Calculated properties

Within GGA-PBE, LaCrSb3 (space group Pbcm) (remark: other calculations of this phase find no net moment) is found to have a magnetic moment of 2.35 μB/formula unit. Within r²SCAN, Ga<sub>8</sub>Pd<sub>2</sub>Ru<sub>6</sub>La (space group I4/mmm) is found to have a total magnetic moment of 0.00 μB per formula unit.